Calculated properties

With optB88-vdW, we obtain for SnTaTi2 (Cmcm, no. 63) a cell volume V (16 atoms) of 288.2 Å³.
Calculations on lead(II) oxide (PbO) (P63mc, no. 186) with r2SCAN yield a cell volume V (Z = 2) of 86.24 Å³ and a volume per atom of 21.56 Å³.
Calculations on Sn3Pd (Pmmn, no. 59) with PBEsol yield a cell volume V (Z = 2) of 181.6 Å³.
Calculations on cubic Laves phase Cr2Ti with MACE-MPA-0 (machine-learned potential) yield a cell volume V of 325.1 Å³ and a number of formula units Z of 8.
With r2SCAN, we obtain for Rb3Sb7 (P63mc, no. 186) a cell volume V of 1203 Å³, a number of formula units Z of 2 and a volume per atom of 60.14 Å³.
With HSE06, we obtain for Zn2Cd4Se3STe2 (C2, no. 5) a cell volume V (24 atoms) of 679.5 Å³.
Calculations on aluminum niobate (AlNbO4) (P-4m2, no. 115) with r2SCAN yield a cell volume V (Z = 1) of 58.91 Å³.
Calculations on WTeSe (R3m, no. 160) with r²SCAN+D4 yield a cell volume V (hexagonal axes) of 209.2 Å³, a number of formula units Z of 3 and a volume per atom of 23.24 Å³.
With r²SCAN+D4, we obtain for Li3SbTe3 (P213, no. 198) a cell volume V of 746.5 Å³ and a number of atoms in the cell of 28.
With PET-OMat-S+D3(BJ) (machine-learned potential), we obtain for arsenic trifluoride (AsF3) (Cmcm, no. 63) a cell volume V (Z = 4) of 230.5 Å³ and a volume per atom of 14.40 Å³.
With r2SCAN, we obtain for ThBi2O4F2 (C2/m, no. 12) a cell volume V (Z = 2) of 279.4 Å³ and a volume per atom of 15.52 Å³.
With PBEsol, we obtain for indium antimonide (InSb) (R-3m, no. 166) a cell volume V (hexagonal axes, Z = 3) of 164.9 Å³.
Calculations on Nb3Ti3C4Si2 (P3m1, no. 156) with SevenNet-l3i5 (machine-learned potential) yield a cell volume V (12 atoms) of 151.9 Å³ and a volume per atom of 12.66 Å³.
Calculations on Ta2SrS4 (Pmm2, no. 25) with r2SCAN yield a cell volume V (7 atoms) of 147.2 Å³ and a volume per atom of 21.03 Å³.
Calculations on Y5LaSe6 (C2/m, no. 12) with r2SCAN yield a cell volume V (24 atoms) of 590.9 Å³ and a volume per atom of 24.62 Å³.
With PBEsol, we obtain for Cr2Sc2CSi2 (C2/m, no. 12) a cell volume V of 194.7 Å³ and a number of formula units Z of 2.